Computed values

r²SCAN+rVV10 predicts that KSr2LaSe4 [P2/m] has an absolute value of eQV_zz/h at the lanthanum nucleus of 32.7 MHz and a highest zero-field quadrupole resonance frequency of the La nuclei of 6.97 MHz.